Compound & Symmetry & Functional & Cr spin moment [μ_B] \\
\hline
Cr₂N & P3̄1m & r2SCAN+D4 & 1.95 \\